Computed values

NiW [I41/amd] by DFT-r2SCAN => total magnetic moment per atom 0.47 μB per atom
IrCs4SbCl12 [P4/mmm] by r2SCAN+rVV10 (remark: the magnetic order is undecided) => total magnetic moment per atom 0.02 μB per atom
PbCo2Er2 [Cmmm] by DFT-r2SCAN (remark: 4f moments left out) => total magnetic moment per atom 0.00 μB per atom
CuPbO2 [Pmma] by DFT-r2SCAN => total magnetic moment per atom 0.00 μB per atom
BeTaB [P-6m2] by DFT-r2SCAN => total magnetic moment per atom 0.00 μB per atom
LiMnCrCl6 [R3] by DFT-r2SCAN => total magnetic moment per atom 0.22 μB per atom
CsRbZrF6 [P3m1] by DFT-r2SCAN => total magnetic moment per atom 0.00 μB per atom
BaSiTeO6 [P312] by DFT-r2SCAN => total magnetic moment per atom 0.00 μB per atom
RbAgScF6 [Imma] by r2SCAN+rVV10 => total magnetic moment per atom 0.00 μB per atom
wurtzite lanthanum nitride by DFT-r2SCAN => total magnetic moment per atom 0.00 μB per atom
potassium tetraselenotungstate [Pnma] by DFT-HSE06 => total magnetic moment per atom 0.00 μB per atom
KRbGe2I6 [R3] by DFT-r2SCAN => total magnetic moment per atom 0.00 μB per atom
Fe2Sr8Sb2S7 [C2/m] by r2SCAN+rVV10 => total magnetic moment per atom 0.00 μB per atom
FeOCl·H2O [P21] by DFT-r2SCAN => total magnetic moment per atom 0.00 μB per atom
CrIr3Si4 [R3] by DFT (LDA) => total magnetic moment per atom 0.08 μB per atom
BaPtP [P-6m2] by r2SCAN+rVV10 => total magnetic moment per atom 0.00 μB per atom
NbVO4 [Cmmm] by DFT (LDA) => total magnetic moment per atom 0.28 μB per atom
ordered Ba0.5Sr0.5Tl3 [P-6m2] by DFT-r2SCAN => total magnetic moment per atom 0.00 μB per atom
HfCu3NaS4 [P-43m] by DFT-r2SCAN => total magnetic moment per atom 0.00 μB per atom
Ga2Mg2Se5 [Imm2] by DFT-r2SCAN => total magnetic moment per atom 0.00 μB per atom
BiTlSI2 [P21/m] by rev-vdW-DF2 => total magnetic moment per atom 0.00 μB per atom
cadmium gallate spinel by DFT-r2SCAN => total magnetic moment per atom 0.00 μB per atom
ZrS3C2N2 [C2/m] by r2SCAN+rVV10 => total magnetic moment per atom 0.00 μB per atom
Sn2BaAs2 [R-3m] by vdW-DF3-opt2 => total magnetic moment per atom 0.00 μB per atom